Formula  Method  Remark  Result
CuAl2(110) on a K2Te(111) substrate  r2SCAN+rVV10 with HSE06 band edges  this method failed a lab check: a barrier's change between two metals on one substrate  electron barrier 1.35 eV; hole barrier 1.43 eV
Pt(110) on a Rb3AuO(110) substrate  r2SCAN+rVV10 with HSE06 band edges  this method failed a lab check: a barrier's change between two metals on one substrate  electron barrier 0.293 eV; hole barrier 0.679 eV
Cu(111) on LaPO4(010) (monazite type)  r2SCAN+rVV10 with HSE06 band edges  -  electron barrier 3.62 eV
FeRh(100) on a CoF2(110) substrate  r2SCAN+rVV10 with HSE06 band edges  this method failed a lab check: a barrier's change between two metals on one substrate  electron barrier 2.50 eV; hole barrier 2.47 eV
Sb(0001) on MgF2(110) (rutile type)  r2SCAN+rVV10 with HSE06 band edges  -  electron barrier 2.83 eV
Rh(111) on KBr(001) (rock salt type)  r2SCAN+rVV10 with HSE06 band edges  -  electron barrier 2.24 eV
Re3B/Ge(001) interface  r2SCAN with HSE06 band edges  this method failed its lab check  electron barrier 0.58 eV; hole barrier 0.07 eV
Nb3B2(100) on a La2SiO5(010) substrate  r2SCAN+rVV10 with HSE06 band edges  this method failed a lab check: a barrier's change between two metals on one substrate  electron barrier 1.73 eV; hole barrier 4.51 eV
Hf(0001) on CaO(001) (rock salt structure)  r2SCAN+rVV10 with HSE06 band edges  -  electron barrier 1.31 eV
K(110) on a tetragonal PbTiO3(100) substrate  r2SCAN+rVV10 with HSE06 band edges  this method failed a lab check: a barrier's change between two metals on one substrate  electron barrier 0.220 eV; hole barrier 2.64 eV
Cr3Si/BP(110) interface  r2SCAN with HSE06 band edges  this method failed a lab check: a barrier's change between two contacts on one III–V crystal; this method failed a lab check: a barrier's change between two nitrides or other such compounds on Si or Ge  electron barrier 1.30 eV; hole barrier 0.65 eV
HfSi(110) on an AlN(10-10) substrate, fit 2  r2SCAN+rVV10 with HSE06 band edges  this method failed a lab check: a barrier's change between two metals on one substrate  electron barrier 2.65 eV; hole barrier 2.99 eV
NbIr3/β-Ga2O3(100) interface  r2SCAN with HSE06 band edges  this method failed its lab check  electron barrier 0.92 eV; hole barrier 3.26 eV
TiN(100) on a rhombohedral LaAlO3(11-20) substrate  r2SCAN+rVV10 with HSE06 band edges  this method failed a lab check: a barrier's change between two metals on one substrate  electron barrier 0.916 eV; hole barrier 4.33 eV
YSb(100) on a K2PtCl6(100) substrate  r2SCAN+rVV10 with HSE06 band edges  this method failed a lab check: a barrier's change between two metals on one substrate  electron barrier 0.479 eV; hole barrier 2.45 eV
interface between a-Sc0.6Al0.4O1.5 and 4H-SiC  r2SCAN with hybrid band edges  a learned potential made the glass; this method failed a lab check: barrier for electrons  electron barrier 1.198 eV
Os/ZnO(0001) interface  r2SCAN with HSE06 band edges  this method failed its lab check  electron barrier 0.91 eV; hole barrier 1.59 eV
AuCu/AlSb(110) interface  r2SCAN with HSE06 band edges  this method failed its lab check  electron barrier 0.96 eV; hole barrier 0.61 eV
monolayer BiOCl on NbS2  r2SCAN+rVV10 with HSE06 band edges  this method failed a lab check: a barrier's change between two contacts, against spectra  electron barrier 1.57 eV; hole barrier 1.97 eV
LaMg3(100) on a RuSi(100) substrate  r2SCAN+rVV10 with HSE06 band edges  this method failed a lab check: a barrier's change between two metals on one substrate  electron barrier 0.43 eV; hole barrier 0.26 eV
LaRh(010) on a KNiF3(100) substrate  r2SCAN+rVV10 with HSE06 band edges  this method failed a lab check: a barrier's change between two metals on one substrate  electron barrier 1.88 eV; hole barrier 4.36 eV
Ti2O(10-10) on a PbBrF(001) substrate  r2SCAN+rVV10 with HSE06 band edges  this method failed a lab check: a barrier's change between two metals on one substrate  electron barrier 0.461 eV; hole barrier 2.80 eV
Pt(111) on In2O3(0001) (corundum structure)  r2SCAN+rVV10 with HSE06 band edges  -  electron barrier 0.712 eV
NiSi2 on Ga2AsSb(001)  r2SCAN with HSE06 band edges  this method failed a lab check: a barrier's change between two contacts on one III–V crystal; this method failed a lab check: a barrier's change between two nitrides or other such compounds on Si or Ge  electron barrier 0.156 eV; hole barrier 0.256 eV
LaH2/4H-SiC(000-1) interface  r2SCAN with HSE06 band edges  this method failed its lab check  electron barrier 1.94 eV; hole barrier 1.19 eV
Pm-3m Pd3Sn(111) on P-421m BaS3(001)  r2SCAN+rVV10 with HSE06 band edges  this method failed a lab check: a barrier's change between two metals on one substrate  electron barrier 1.07 eV; hole barrier 1.38 eV
SrPd5(10-10) on a MgO(100) substrate  r2SCAN+rVV10 with HSE06 band edges  this method failed a lab check: a barrier's change between two metals on one substrate  electron barrier 4.34 eV; hole barrier 2.35 eV
Ti2Pd/H-terminated diamond(001) interface  r2SCAN with HSE06 band edges  this method failed its lab check  electron barrier 4.53 eV; hole barrier 0.77 eV
Fm-3m TiN(100) on Pbcn Rh2S3(100)  r2SCAN+rVV10 with HSE06 band edges  this method failed a lab check: a barrier's change between two metals on one substrate  electron barrier 0.489 eV; hole barrier 0.655 eV
VIr3(110) on a LaCrO3(001) substrate  r2SCAN+rVV10 with HSE06 band edges  this method failed a lab check: a barrier's change between two metals on one substrate  electron barrier 2.45 eV; hole barrier 1.96 eV
I41md TaP(101) on Pm-3m RbCaF3(100)  r2SCAN+rVV10 with HSE06 band edges  this method failed a lab check: a barrier's change between two metals on one substrate  electron barrier 2.67 eV; hole barrier 6.05 eV
AgMg(110) on SiC(10−10) (4H structure)  r2SCAN+rVV10 with HSE06 band edges  -  electron barrier 1.81 eV